Calculated properties

formula  symmetry  theory  remark  result
AgCsCl₄  C2/c, #15  r2SCAN+rVV10  -  unit cell volume (Z = 4) 701.0 Å³
Hf₂SrBaO₆  Fm3̄m, #225  optB88-vdW  -  cell volume 577.9 Å³; number of formula units Z 4; volume per atom 14.45 Å³
Al₃Pd₂Sr₂  C2/m, #12  r²SCAN  -  unit cell volume (Z = 2) 316.1 Å³
MgZnO2  P3m1  r²SCAN  -  unit cell volume (4 atoms) 47.22 Å³
fluorite-type germanium oxide  -  PBEsol  -  unit-cell volume (12 atoms) 109.0 Å³; volume per atom 9.079 Å³
MoRu3  P63/mmc  HSEsol+SOC  -  unit cell volume (8 atoms) 107.6 Å³; volume per atom 13.45 Å³
Ga₄TeSeS₂  P3m1, #156  PBE+D3  -  cell volume V (8 atoms) 201.1 Å³
ZrGa2  P6/mmm  r²SCAN  -  unit cell volume (3 atoms) 53.05 Å³
Pt₃Ir₂RhOsNi₂Co  P4mm, #99  r²SCAN  -  unit-cell volume 135.5 Å³; number of atoms in the cell 10; volume per atom 13.55 Å³
HfCoYN₃  R3m, #160  r²SCAN  -  unit cell volume (hexagonal axes, 18 atoms) 225.4 Å³
HgCd₂Mg₂Te₅  R3m, #160  r²SCAN  -  cell volume (hexagonal axes) 1041 Å³; number of formula units Z 3
Ti₂ZrHfN₄  Cccm, #66  r²SCAN  -  unit cell volume (32 atoms) 343.1 Å³
MgNi4O5  P63/mmc  r2SCAN+U  -  unit cell volume (Z = 2) 183.8 Å³
BeHg3S4  I-42m  PBEsol  -  volume of the conventional unit cell 351.5 Å³; number of atoms in the cell 16; volume per atom 21.97 Å³
arsenic monoselenide  P3̄m1, #164  LDA  -  unit cell volume (12 atoms) 256.7 Å³; volume per atom 21.39 Å³
BaNa₄P₂  R3̄m, #166  AM05  -  unit cell volume (hexagonal axes, 21 atoms) 532.3 Å³; volume per atom 25.35 Å³
B₅N₃As₂  R3m, #160  PBEsol  -  volume of the unit cell (hexagonal axes, Z = 3) 263.7 Å³
copper peroxide  P2₁/c, #14  r2SCAN+U+rVV10  -  unit cell volume (30 atoms) 288.9 Å³
Mo₂Pb₃F₁₂  P6̄, #174  r²SCAN  -  unit cell volume (Z = 1) 276.9 Å³
Nb₂HfScC₄  R3m, #160  r²SCAN  -  unit cell volume (hexagonal axes, 24 atoms) 284.4 Å³; volume per atom 11.85 Å³
Au₈Co  I4/mmm, #139  r2SCAN+rVV10  not the ground state  unit cell volume 301.2 Å³; number of atoms in the cell 18; volume per atom 16.73 Å³
PbS  F-43m  optB88-vdW  -  unit cell volume (Z = 4) 300.4 Å³; volume per atom 37.55 Å³
ScNb₂Mg₂  I4/mmm, #139  optPBE-vdW  -  cell volume 201.4 Å³; number of atoms in the cell 10
strontium molybdate  P2₁/c, #14  r2SCAN+U  -  unit-cell volume (Z = 8) 748.3 Å³; volume per atom 15.59 Å³